Simulation summary

Compound & Symmetry & System & Functional & Result & experiment \\
\hline
monoclinic scandium tantalum carbide Sc₅TaC₄ (201̄) & C2/m & top layer half a plane of Sc, then Sc and 2 C & r²SCAN & vertical relaxation of surface scandium (negative towards the centre of the slab) -0.31 angstrom & - \\
Im-3m Fe(110) on P213 RuSi(110) & - & - & r2SCAN+rVV10 & minimum interfacial distance 2.18 angstrom; interface dipole (ID) -0.0178 eV & - \\
orthorhombic La-Ag-Al compound La₂AgAl & Pmm2 & - & r²SCAN & 3p-projected electron count per Al site in the occupied bands 2.1; normalized first moment of the occupied Al 3p projected density of states about EF -1.54 eV & - \\
YRhNpO6 & P-31c & - & r2SCAN+U & magnetic moment per atom 0.00 μB/atom & - \\
orthorhombic CaGa₂Se₂Te₂ & Cccm & +3.6% biaxial strain in the (001) plane & GGA-PBEsol & V/N 29.0 Å³ per atom & - \\
monoclinic sodium copper mercury fluoride Na₂CuHgF₆ & P2₁/c & - & r2SCAN+U & mean Bader effective charge QB of Na 0.91 e; mean Bader effective charge QB of Cu 1.41 e; mean Bader effective charge QB of Hg 1.30 e; mean Bader effective charge QB of F -0.76 e & - \\
tetragonal lithium gold gallium sulfide LiAuGa₂S₄ & I4̄ & - & r²SCAN & ΔE_hull 46 meV/atom; atomisation energy per atom 3.64 eV atom⁻¹; mass density 4.77 g cm⁻³; SOC-corrected formation energy -0.822 eV atom⁻¹ & - \\
orthorhombic BeGeAsP & I2₁2₁2₁ & at 300 K & r²SCAN & lattice thermal conductivity along the a axis 47 W m-1 K-1; lattice thermal conductivity κl in the b direction 47 W m-1 K-1; lattice thermal conductivity κl in the c direction 44 W m-1 K-1 & - \\
CdAl3SnAs5 & P1 & neutral Cd vacancy & r2SCAN+rVV10 & change in total cell magnetization due to one vacancy 0.83 μB & - \\
TiSn3S4Te4 & C2 & V substituting for Sn (next to 2 S and 4 Te), 1 in 6 & HISS & N(E) within ~0.4 eV of EF 0.176 states/eV per atom & - \\
monoclinic Ca-Y-Pd-Ga compound CaY₂Pd₄Ga₂ & C2/m & - & r²SCAN & absorptive part of the interband relative permittivity at 0.5 eV 90; absorptive part of the interband relative permittivity at 0.75 eV 58; absorptive part of the interband relative permittivity at 1 eV 38; absorptive part of the interband relative permittivity at 1.25 eV 26; absorptive part of the interband relative permittivity at 1.5 eV 15; absorptive part of the interband relative permittivity at 2 eV 9.5 & - \\
tetragonal ordered Ba₀.₂₅Sr₀.₇₅S (110) & P4/mmm & 6.1 Å film & GGA-PBEsol & specific surface energy 0.39 J/m² & - \\
tetragonal lanthanum molybdenum oxide La₂MoO₆ & I4₁/acd & neutral Mo vacancy, Mo-rich & r²SCAN & E_f (unrelaxed) 17.41 eV; total magnetic moment change ΔM 2 μB & - \\
hexagonal barium lanthanum iridium oxide Ba₃LaIr₂O₉ & P6₃/mmc & - & HSE & calculated electronic band gap 0.00 eV & - \\
monoclinic Mg-Pd-Ga compound Mg₇Pd₂Ga₂ (100) & C2/m & - & r²SCAN & specific surface energy 0.83 J/m² & - \\
SrPtGe3 & I4mm & (100) surface, 6.7 Å film & r²SCAN & avg. NN distance rNN 2.637 angstrom; distance between the top and bottom atomic planes of the slab 4.750 angstrom; smallest interatomic separation 2.432 angstrom & - \\
Na15Sn4 & I-43d & - & r²SCAN & dip position in the reflection spectrum 460 nm; reflectivity at the dip 45 % & - \\
suredaite (PbSnS₃) & - & - & r2SCAN+rVV10 & shear elastic modulus 23.0 GPa; elastic modulus 57.1 GPa; Poisson's ratio 0.24; mass density 5.96 g cm⁻³; bulk modulus 34.2 GPa; universal anisotropy index A^U 0.98 & density = 6.01 g/cm³ (orthorhombic, calculated from X-ray cell) \\
Nb2Pd9Te & P4/mmm & - & r²SCAN & N(EF) including spin-orbit coupling 0.33 per eV per atom & - \\
yavapaiite-type BaSn(PO₄)₂ & - & - & r²SCAN & wavenumber of the highest-lying longitudinal polar phonon 1202 1/cm & - \\
tetragonal barium nickel rhodium phosphide BaNiRhP₂ & I4̄m2 & - & r²SCAN & real permittivity ε′ at 633 nm -0.23; imaginary part of the dielectric function at 633 nm 6.5 & - \\
ScInF6 & R-3 & (10-14) surface, ending in 2 F over ScInF2 & r²SCAN & vertical relaxation of surface fluorine (negative towards the centre of the slab) 0.38 angstrom & - \\
monoclinic AgGeTaO₅ & C2/c & - & r²SCAN & elastic stiffness constant C11 97.0 GPa; elastic stiffness constant C12 93.9 GPa; elastic stiffness constant C13 58.6 GPa; elastic stiffness constant C22 234 GPa; elastic stiffness constant C23 96.2 GPa; elastic stiffness constant C33 220 GPa & - \\
PdSc2NpO8 & Cmmm & - & r2SCAN shifted to the HSE06 gap & calculated E_onset − Eg 0.53 eV; direct absorption onset at α = 10 μm⁻¹ 3.84 eV; direct absorption coefficient at 589 nm 0.00 per μm; maximum theoretical PV efficiency for a 0.5-micrometer-thick absorber (direct absorption only) 8.2 % & - \\